First-principles data

r²SCAN run on L12 Ni3Si finished: mean α_L (1000 K) = 12.5 ×10⁻⁶ K⁻¹, mean α_L (1300 K) = 12.6 ×10⁻⁶ K⁻¹